Calculated properties

SevenNet-l3i5+D3(BJ) (machine-learned potential) gives orthorhombic Sc4HfTiO10 (space group Amm2, orthorhombic) a volume of the conventional unit cell of 417.2 Å³ and a number of atoms in the cell of 32.
r²SCAN gives orthorhombic NiPdVSe4 (space group Imma, orthorhombic) a volume of the unit cell of 553.6 Å³, a number of atoms in the cell of 28 and a volume per atom of 19.77 Å³.